Simulation summary

Cu2Ga2SeS3 (space group C2) by r2SCAN meta-GGA -> cell volume 309.3 Å³, number of formula units Z 2, volume per atom 19.33 Å³
Sm₂Ta₃O₈S₂ (space group Pbam) by r2SCAN meta-GGA -> cell volume 428.7 Å³, number of atoms in the cell 30
Cs₂PdSe₈ (space group I4₁/acd) by r²SCAN+rVV10 -> cell volume 2890 Å³, number of atoms in the cell 88, volume per atom 32.84 Å³
SbGaSe₂Te (space group R3m) by PET-MAD-S 1.6+D3(BJ) (machine-learned potential) -> cell volume (hexagonal axes) 391.3 Å³, number of formula units Z 3, volume per atom 26.08 Å³
W₂P₄TeSe₃ (space group Pm) by r²SCAN+rVV10 -> cell volume 218.5 Å³, number of formula units Z 1
double perovskite Ca₂NiOsO₆ by r²SCAN+U -> cell volume 226.8 Å³, number of formula units Z 2
In4As3P (space group Cm) by DFT (PBEsol) -> cell volume 439.4 Å³, number of formula units Z 2
Mg₄In₄Sn (space group I4/mmm) by r²SCAN+SOC -> cell volume (Z = 2) 422.8 Å³, volume per atom 23.49 Å³
TlGaAs₂ (space group P4/mmm) by r2SCAN meta-GGA -> cell volume (Z = 1) 93.36 Å³
cubic CaZrO3 (space group Pm-3m) by AM05 -> cell volume (5 atoms) 69.32 Å³
YPd₄B (space group P6/mmm) by PET-OMat-S (machine-learned potential) -> cell volume 194.2 Å³, number of formula units Z 2
ZrSi₇C₈ (space group P3m1) by DFT (PBE) -> cell volume (Z = 1) 179.5 Å³, volume per atom 11.22 Å³
LaMnN₂ (space group I4̄2d) by DFT (PBE) -> cell volume (Z = 4) 221.3 Å³
Cs₂VPbBr₆ (space group Fm3̄m) by PET-OMat-S (machine-learned potential) -> cell volume (40 atoms) 1457 Å³
HfSi₅N₈ (space group Pm) by GFN1-xTB (tight binding) -> cell volume 168.4 Å³, number of atoms in the cell 14, volume per atom 12.03 Å³
zinc-blende Sn₀.₅Ge₀.₅ by GFN1-xTB (tight binding) -> cell volume 226.2 Å³, number of atoms in the cell 8